Calculated properties

Within r2SCAN+rVV10, SnIn2CuO6 [P-6m2, no. 187] (remark: another spin order may be lower) is found to have a total spin moment of 1.18 μB per formula unit.
Within r2SCAN, LiTiF4 [I-4m2] is found to have a net moment per formula unit of 0.00 μB.
Fe9PdCo2 [P4/mmm, no. 123] was studied in SCAN+rVV10 (remark: another spin order may be lower), where its net magnetic moment equals 28.53 μB/formula unit.
Within HSE06, N3H12NaLiAl7TiF30 [P1, no. 1] is found to have a magnetic moment per formula unit of 0.00 μB.